Computed values

When Lu3Ru (space group #62) is calculated with DFT (r2SCAN), the shear modulus is 35.1 GPa, the Young's modulus is 90.8 GPa, the Poisson ratio is 0.29, the density is 10.7 g/cm³, the hydrostatic bulk modulus is 73.2 GPa and the universal anisotropy index is 0.25.